formula & symmetry & functional & result \\
\hline
Ag2YGaSe4 & I-4 & r²SCAN & lowest optical phonon frequency at Γ (imaginary shown as negative) 20.59 1/cm \\
AgGaGeS4 & P1, no. 1 & AMSET without the carriers' screening of phonons (r²SCAN's bands fitted to HSE06's, with spin-orbit coupling) & hole mobility at 600 K (AMSET) 0.0 cm² V⁻¹ s⁻¹; maximum p-type power factor at 600 K from AMSET 0.8 μW/(cm K²); S (AMSET, p = 10¹⁹ cm⁻³, T = 600 K) 505 μV K⁻¹; figure of merit zT at 600 K and optimal hole doping, using an assumed value of κl 0.05; hole mobility μh at 600 K along the second-highest-mobility axis (AMSET) 0.0 cm² V⁻¹ s⁻¹; hole POP scattering rate at 600 K (undoped crystal) 748.1 per ps \\